[r²SCAN with HSE06 band edges] Tb3ONSe2 (space group C2/m, #12), carbon-on-oxygen substitution (CO), in the growth that favours it most (remark: further charges may be stable): formation energy with the Fermi level at midgap = 3.17 eV
[r²SCAN+rVV10 with HSE06 band edges] SiAsTe3 (space group R-3, #148), iodine-on-tellurium substitution (ITe), in the growth that favours it most (remark: further charges may be stable): formation energy with the Fermi level at midgap = 1.32 eV
[r²SCAN with HSE06 band edges] 2H delafossite CuInO2, oxygen self-interstitial (O_i), in the growth that favours it most: formation energy with the Fermi level at midgap = 0.83 eV
[r²SCAN+rVV10 with HSE06 band edges] BaAgAs (space group P6_3/mmc, #194), nickel-on-silver substitution (NiAg), in the growth that favours it most: formation energy with the Fermi level at midgap = 0.34 eV
[r²SCAN with HSE06 band edges] PbUO4 (space group Pbcm, #57), chlorine-on-oxygen substitution (ClO), site 8e at 0.3 0.09 0.58, in the growth that favours it most: formation energy with the Fermi level at midgap = 1.34 eV
[r²SCAN+rVV10 with HSE06 band edges] chalcopyrite AgInSe2 (space group I-42d, #122), indium-on-selenium antisite defect (InSe), in the growth that favours it most: formation energy with the Fermi level at midgap = 2.29 eV
[r²SCAN with HSE06 band edges] CaTe3O8 (space group C2/c), C on O's site, site 8f at 0.1 0.24 0.12, in the growth that favours it most: formation energy with the Fermi level at midgap = 6.57 eV
[r²SCAN with HSE06 band edges] Dy(IO3)3 (space group P21/c), Ca on Dy's site, in equilibrium with the phases into which the crystal would decompose: formation energy with the Fermi level at midgap = 0.40 eV
[r²SCAN+rVV10 with HSE06 band edges] Ag2HgSnTe2Se2 (space group C2), Se vacancy, in the growth that favours it most (remark: further charges may be stable): formation energy with the Fermi level at midgap = 1.10 eV
[r²SCAN with HSE06 band edges] In3AlP4 (space group P-43m, #215), carbon-on-phosphorus substitution (CP), in the growth that favours it most: formation energy with the Fermi level at midgap = 2.07 eV
[r²SCAN with HSE06 band edges] PtP2O6 (space group Pmna, #53), nitrogen-on-oxygen substitution (NO), site 4g at 0.25 0.35 0.25, in the growth that favours it most (remark: further charges may be stable): formation energy with the Fermi level at midgap = 2.23 eV
[r²SCAN with HSE06 band edges] Li4WO5 (space group P-1, #2), lithium self-interstitial (Li_i), in the growth that favours it most (remark: further charges may be stable): formation energy with the Fermi level at midgap = -0.50 eV
[r²SCAN with HSE06 band edges] KCuZrS3 (space group Cmcm, #63), potassium-site vacancy (VK), in the growth that favours it most: formation energy with the Fermi level at midgap = -0.28 eV
[r²SCAN+rVV10 with HSE06 band edges] CdIn4As4S (space group R3m), interstitial H, in the growth that favours it most: formation energy with the Fermi level at midgap = 1.25 eV
[r²SCAN with HSE06 band edges] MgTe2O5 (space group Pbcn), interstitial Te, in the growth that favours it most (remark: further charges may be stable): formation energy with the Fermi level at midgap = 4.04 eV
[r²SCAN with HSE06 band edges] Sr3B6O11F2 (space group P21), interstitial F, in the growth that favours it most: formation energy with the Fermi level at midgap = 0.38 eV
[r²SCAN+rVV10 with HSE06 band edges] BiIn3Te6 (space group P21/m), Mg on In's site, site 2e at 0.46 0.25 0.66, in the growth that favours it most (remark: further charges may be stable): formation energy with the Fermi level at midgap = 0.05 eV
[r²SCAN with HSE06 band edges] orthorhombic Ca2Ge, lithium interstitial (Li_i), in the growth that favours it most: formation energy with the Fermi level at midgap = 0.84 eV
[r²SCAN with HSE06 band edges] LaCuOSe (space group P4/nmm, #129), nitrogen-on-oxygen substitution (NO), in the growth that favours it most: formation energy with the Fermi level at midgap = 1.62 eV
[r²SCAN with HSE06 band edges] Ba4Ga2O7 (space group P2_1/c, #14), tin-on-gallium substitution (SnGa), site 4e at 0.07 0.07 0.2, in the growth that favours it most (remark: further charges may be stable): formation energy with the Fermi level at midgap = 0.71 eV
[r²SCAN with HSE06 band edges] 8H-SiC, nitrogen-on-carbon substitution (NC), site 2b at 1/3 2/3 0.84, in the growth that favours it most (remark: further charges may be stable): formation energy with the Fermi level at midgap = 0.02 eV
[r²SCAN with HSE06 band edges] Ba4TiN4 (space group P-1, #2), silicon-on-nitrogen substitution (SiN), site 2i at 0.08 0.64 0.14, in equilibrium with the phases into which the crystal would decompose: formation energy with the Fermi level at midgap = 5.36 eV
[r²SCAN+rVV10 with HSE06 band edges] Ag2InGaSe4 (space group I-4, #82), silver-site vacancy (VAg), site 2c at 0 0.5 0.25, in the growth that favours it most: formation energy with the Fermi level at midgap = 0.18 eV
[r²SCAN with HSE06 band edges] SrSc2S4 (space group Pnma, #62), strontium-on-scandium antisite defect (SrSc), site 4c at 0.06 0.25 0.39, in the growth that favours it most (remark: further charges may be stable): formation energy with the Fermi level at midgap = 0.82 eV